Calculated properties

Calculations on Cd<sub>5</sub>Au<sub>3</sub> (I4/mcm, #140) with r2SCAN meta-GGA yield a cell volume V (32 atoms) of 633.0 Å³.